{"formula": "Ba2 Ca1 Pb3 S6", "sg": "C2/m, monoclinic", "xc": "r²SCAN+rVV10+SOC", "ΔE_mix vs. R-3m CaPbS2 and R-3m BaPbS2 [meV atom⁻¹]": 10.39}